DFT results

Within DFT-PBEsol, tetragonal CoPd<sub>2</sub>Ni<sub>9</sub> [#123] is found to have a cell volume of 133.7 Å³, a number of formula units Z of 1 and a volume per atom of 11.14 Å³. Within AM05, orthorhombic Cs<sub>2</sub>ZrSe<sub>3</sub> [#63] is found to have a unit cell volume of 901.0 Å³ and a number of formula units Z of 4. orthorhombic La<sub>3</sub>AsS<sub>2</sub> [#71] was studied in DFT-r2SCAN, where its volume of the unit cell (12 atoms) equals 323.5 Å³. tetragonal Ni<sub>2</sub>MnFe [#123] was studied in MEAM (force field), where its volume of the unit cell (Z = 1) equals 46.37 Å³. tetragonal LaB<sub>2</sub>C<sub>2</sub> [#127] was studied in DFT-r2SCAN, where its cell volume equals 116.0 Å³ and its number of atoms in the cell equals 10. Zr3Cu [P4/mmm] was studied in DFT (LDA), where its unit cell volume (Z = 1) equals 75.76 Å³. Within MACE-MPA-0 (machine-learned potential), monoclinic RuNiGeSi [#6] is found to have a cell volume (Z = 2) of 109.7 Å³. tetragonal Ba<sub>8</sub>HfTi<sub>7</sub>O<sub>24</sub> [#107] was studied in r²SCAN+rVV10, where its unit cell volume equals 1038 Å³ and its number of formula units Z equals 2. Within r²SCAN+D4, SbSCl9 [C2/m] is found to have a volume of the conventional unit cell (Z = 4) of 1282 Å³. Within DFT (LDA), rhombohedral Sn<sub>7</sub>S<sub>3</sub>Se<sub>4</sub> [#160] is found to have a unit-cell volume (hexagonal axes, Z = 3) of 1030 Å³. In5BAs2Sb4 [P3m1] was studied in PET-OMat-S (machine-learned potential), where its cell volume (Z = 1) equals 380.0 Å³. Within DFT-HSE06, luzonite Cu<sub>3</sub>AsS<sub>4</sub> is found to have a volume of the conventional unit cell of 295.4 Å³ and a number of atoms in the cell of 16.